Computed values

formula	space group	method	result
As₄PaScSr₂	P2/m	r²SCAN+rVV10 shifted to the HSE06 gap	RI (long-wavelength limit) 3.56; electronic part of the relative permittivity (εel) 12.7; 589 nm refractive index 3.89; birefringence in the long-wavelength limit 0.352; birefringence Δn at 589 nm 0.770; direct-transition absorption onset at α = 1 × 10⁴ cm⁻¹ 0.90 eV
CaCs₄F₁₂Mn₃	Im3̄m	r²SCAN+U shifted to the HSE06 gap	RI (long-wavelength limit) 1.56; electronic part of the relative permittivity (εel) 2.43; 589 nm refractive index 1.57; reciprocal dispersive power 78; direct-transition absorption onset at α = 1 × 10⁴ cm⁻¹ 6.80 eV; calculated optical absorption onset relative to Eg 0.80 eV
Rb3AgGe4	Pmmn	r²SCAN shifted to the HSE06 gap	RI (long-wavelength limit) 2.84; electronic part of the relative permittivity (εel) 8.06; 589 nm refractive index 3.62; birefringence in the long-wavelength limit 0.529; birefringence Δn at 589 nm 1.004; direct-transition absorption onset at α = 1 × 10⁴ cm⁻¹ 1.84 eV
C₄H₆Cl₄Cu₄N₄	P2₁/c	r²SCAN+rVV10 shifted to the HSE06 gap	RI (long-wavelength limit) 2.47; electronic part of the relative permittivity (εel) 6.12; 589 nm refractive index 1.58; birefringence in the long-wavelength limit 0.392; birefringence Δn at 589 nm 0.291; direct-transition absorption onset at α = 1 × 10⁴ cm⁻¹ 1.34 eV
Na₅NpTe₄	Immm	r²SCAN+rVV10 shifted to the HSE06 gap	RI (long-wavelength limit) 2.21; electronic part of the relative permittivity (εel) 4.90; 589 nm refractive index 2.41; birefringence in the long-wavelength limit 0.120; birefringence Δn at 589 nm 0.227; direct-transition absorption onset at α = 1 × 10⁴ cm⁻¹ 2.60 eV
AsF₆KPb	P3	r²SCAN+rVV10 shifted to the HSE06 gap	RI (long-wavelength limit) 1.66; electronic part of the relative permittivity (εel) 2.76; 589 nm refractive index 1.68; birefringence in the long-wavelength limit 0.040; birefringence Δn at 589 nm 0.044; reciprocal dispersive power 45
Hg(NH2)Cl	Pmma	r²SCAN+rVV10 shifted to the HSE06 gap	RI (long-wavelength limit) 1.90; electronic part of the relative permittivity (εel) 3.61; 589 nm refractive index 1.94; birefringence in the long-wavelength limit 0.100; birefringence Δn at 589 nm 0.112; reciprocal dispersive power 32
TlUF5	P21/c	r²SCAN+U shifted to the HSE06 gap	RI (long-wavelength limit) 1.70; electronic part of the relative permittivity (εel) 2.90; 589 nm refractive index 1.72; birefringence in the long-wavelength limit 0.033; birefringence Δn at 589 nm 0.033; reciprocal dispersive power 46
SrPH	R3m	r²SCAN shifted to the HSE06 gap	RI (long-wavelength limit) 2.38; electronic part of the relative permittivity (εel) 5.65; 589 nm refractive index 2.64; birefringence in the long-wavelength limit 0.074; birefringence Δn at 589 nm 0.151; direct-transition absorption onset at α = 1 × 10⁴ cm⁻¹ 2.54 eV
NdS₆Tb₃	P2₁/m	r²SCAN shifted to the HSE06 gap	RI (long-wavelength limit) 2.50; electronic part of the relative permittivity (εel) 6.26; 589 nm refractive index 2.68; birefringence in the long-wavelength limit 0.027; birefringence Δn at 589 nm 0.040; direct-transition absorption onset at α = 1 × 10⁴ cm⁻¹ 2.44 eV
CaMn(BO3)2	R-3	r²SCAN+U shifted to the HSE06 gap	RI (long-wavelength limit) 2.02; electronic part of the relative permittivity (εel) 4.08; 589 nm refractive index 2.10; birefringence in the long-wavelength limit 0.196; birefringence Δn at 589 nm 0.235; reciprocal dispersive power 15
Sr2NbO3N	Cmcm	r²SCAN shifted to the HSE06 gap	RI (long-wavelength limit) 2.33; electronic part of the relative permittivity (εel) 5.45; 589 nm refractive index 2.32; birefringence in the long-wavelength limit 0.414; birefringence Δn at 589 nm 0.244; direct-transition absorption onset at α = 1 × 10⁴ cm⁻¹ 1.52 eV
AsBiCa₂Zn	P2₁/m	r²SCAN+rVV10 shifted to the HSE06 gap	RI (long-wavelength limit) 3.41; electronic part of the relative permittivity (εel) 11.6; 589 nm refractive index 4.43; birefringence in the long-wavelength limit 0.699; birefringence Δn at 589 nm 0.493; direct-transition absorption onset at α = 1 × 10⁴ cm⁻¹ 0.91 eV
Cl₃NdPr	C2/m	r²SCAN+rVV10 shifted to the HSE06 gap	RI (long-wavelength limit) 2.82; electronic part of the relative permittivity (εel) 7.96; 589 nm refractive index 2.27; birefringence in the long-wavelength limit 0.234; birefringence Δn at 589 nm 0.756; direct-transition absorption onset at α = 1 × 10⁴ cm⁻¹ 1.09 eV
SmSBr	Pmmn	r²SCAN+rVV10 shifted to the HSE06 gap	RI (long-wavelength limit) 2.14; electronic part of the relative permittivity (εel) 4.57; 589 nm refractive index 2.23; birefringence in the long-wavelength limit 0.127; birefringence Δn at 589 nm 0.167; reciprocal dispersive power 17
BaGeHgSe₄	Ama2	r²SCAN+rVV10 shifted to the HSE06 gap	RI (long-wavelength limit) 2.53; electronic part of the relative permittivity (εel) 6.38; 589 nm refractive index 2.76; birefringence in the long-wavelength limit 0.232; birefringence Δn at 589 nm 0.276; direct-transition absorption onset at α = 1 × 10⁴ cm⁻¹ 2.64 eV